First-principles data

Compound & Symmetry & Case & Theory & Remark & Result \\
\hline
BaLa$_{2}$ZnS$_{5}$ & I4/mcm & Zn vacancy (V$_\text{Zn}$) & r2SCAN with HSE06 band edges & - & ZPL energy for electron capture by the +2 charge state 1.50 eV; configuration-coordinate crossing-point barrier for electron capture by the +2 charge state 0.00 eV \\
P63/mmc MoS2(0001) on F-43m SiC(111)B & - & - & r2SCAN+rVV10 & - & W$_{sep}$ 0.72 J/m^2; smallest cross-interface atomic separation 2.28 Å; potential step due to the interface dipole -0.28 eV \\
CeInOS2 & P4/nmm & - & r²SCAN & - & magnetic moment at the Ce site 0.70 μ_B \\
Fr$_{2}$PaF$_{6}$ & P$\bar{3}$m1 & - & r²SCAN & - & electron effective mass m$_{n}$* (density of states) 2.0 mₑ; electron effective density of states (Nc) at room temperature 7.3e+19 cm⁻³; gap to the next-higher conduction band in the same spin channel 0.04 eV; exchange splitting between the conduction band minima of the two spin channels 0.06 eV; hole density-of-states effective mass 16 mₑ; effective density of states in the valence band at room temperature 1.6e+21 cm⁻³ \\
ScPd$_{8}$Bi$_{2}$ & C2/m & - & r²SCAN & - & Fermi-level density of states g(E$_{F}$) in the presence of SOC 0.44 per eV per atom \\
Sr$_{5}$Zn$_{4}$ & C2/m & - & r²SCAN & - & G 7.0 GPa; E 18.8 GPa; Poisson's ratio 0.34; D$_{calc}$ 3.76 g/cc; bulk modulus of elasticity 19.2 GPa; universal anisotropy index (5G_V/G$_{R}$ + K$_{V}$/K$_{R}$ − 6) 5.5 \\
InZr$_{4}$SiC$_{2}$ & P$\bar{6}$m2 & - & r²SCAN & - & imaginary dielectric function ε$_{2}$ (interband only) at 3 eV 12; imaginary dielectric function ε$_{2}$ (interband only) at 5 eV 9.4 \\
SrZnSn(PO$_{4}$)$_{2}$ & P$\bar{1}$ & 119Sn Mössbauer spectroscopy & r²SCAN & - & δ(Sn) relative to CaSnO$_{3}$ or SnO$_{2}$ 3.08 mm/s; Sn Mössbauer ΔE$_{Q}$ 2.08 mm/s; V$_{zz}$(Sn) -24.9 ×10²¹ V/m²; asymmetry parameter of the electric field gradient at Sn 0.15 \\
Cs3EuF7 & Cm & - & r2SCAN shifted to the HSE06 gap & - & long-wavelength refractive index 1.76; electronic dielectric constant 3.11; index of refraction at 589 nm 1.57; static electronic birefringence 0.123; birefringence (λ = 589 nm) 0.183; direct-transition absorption onset at α = 1 × 10⁴ cm⁻¹ 0.85 eV \\
RbKZnF$_{4}$ & I4mm & - & r²SCAN & - & ΔE$_{f}$ -2.86 eV atom⁻¹ \\
Sr$_{2}$ZnP$_{2}$ & Ibam & native Sr interstitial (Sr$_\text{i}$) & HSE06 & further charges may be stable & (1+/2+) defect level above the top of the valence band 1.29 eV; (1+/2+) defect level below the bottom of the conduction band 0.11 eV; (0/1+) defect level above the top of the valence band 1.37 eV; (0/1+) defect level below the bottom of the conduction band 0.03 eV \\
Ac$_{2}$O$_{3}$ & P$\bar{3}$m1 & (0001) in-plane biaxial strain of -3% & r²SCAN & - & average electron effective mass 0.33 mₑ \\